{"compound": "NaNi₃GeSi", "space_group": "Imm2", "method": "PBE", "volume of the unit cell [Å³]": 343.9, "number of formula units Z": 4}
{"compound": "PbSnPBi", "space_group": "R3m", "method": "LAK", "cell volume (hexagonal axes, 12 atoms) [Å³]": 447.7}
{"compound": "MnSe", "space_group": "P4/nmm", "method": "PBE", "volume of the unit cell [Å³]": 86.84, "number of formula units Z": 2, "volume per atom [Å³]": 21.71}
{"compound": "SnGe3Pb6", "space_group": "I-4m2", "method": "TPSS", "volume of the conventional unit cell [Å³]": 725.9, "number of formula units Z": 2, "volume per atom [Å³]": 36.29}
{"compound": "NaVO₃", "space_group": "R3c", "method": "r2SCAN", "unit-cell volume (hexagonal axes) [Å³]": 321.0, "number of atoms in the cell": 30}
{"compound": "Be₂As₂O₇", "space_group": "Pmn2₁", "method": "HSE06", "unit-cell volume (22 atoms) [Å³]": 290.8}
{"compound": "Hf3Ru2Ir", "space_group": "P4/mmm", "method": "r2SCAN", "cell volume V (Z = 1) [Å³]": 102.2}
{"compound": "TiSn₃O₈", "space_group": "C222", "method": "PBE0", "unit-cell volume (24 atoms) [Å³]": 312.3}
{"compound": "In₄SiO₈", "space_group": "C2/m", "method": "r2SCAN", "unit cell volume [Å³]": 337.0, "number of atoms in the cell": 26}
{"compound": "TiV₂MoO₁₀", "space_group": "P2₁", "method": "r2SCAN+rVV10", "cell volume (Z = 2) [Å³]": 416.9}
{"compound": "HgThF₆", "space_group": "P2₁/m", "method": "PBEsol", "unit cell volume (16 atoms) [Å³]": 214.2}
{"compound": "ordered Hf₀.₂Zr₀.₄Ti₀.₄N", "space_group": "R3m", "method": "r2SCAN", "unit cell volume (hexagonal axes) [Å³]": 329.1, "number of atoms in the cell": 30, "volume per atom [Å³]": 10.97}